Simulation summary

crystal; space group; functional; largest spin magnetic moment in an atom-centered sphere [Bohr magnetons]
tetragonal Co1 Ir1; P4/mmm; r2SCAN; 1.99
monoclinic Al2 Cr1 Cu1 S8 Ti2; Cm; r2SCAN; 2.63